Task: estimate the r2SCAN result for a disordered solid solution of Ti0.75Fe2.25AlC (Pm-3m).
Answer: average titanium–carbon nearest-neighbour (NN) separation 2.06 Å and average iron–carbon nearest-neighbour (NN) separation 1.93 Å

Task: estimate the r2SCAN+rVV10 result for BaAl2O4(0001) (P6322)/KCl(100) (Fm-3m).
Answer: W_sep 0.824 J m⁻², shortest interatomic distance across the interface 2.36 Å and dipole-induced potential shift at the interface 0.861 eV

Q: What does r2SCAN give for Li3AsO4 (Pmn21)?
A: The elastic constant C11 is 127 GPa, the elastic constant C12 is 52.1 GPa, the elastic constant C13 is 39.9 GPa, the elastic constant C22 is 127 GPa, the elastic constant C23 is 37.3 GPa and the elastic constant C33 is 129 GPa.

Q: What does Stillinger-Weber (force field) give for Cd5ZnS5Se (Cm) (remark: without LO-TO splitting)?
A: The highest Γ-point phonon frequency is 420 cm^-1.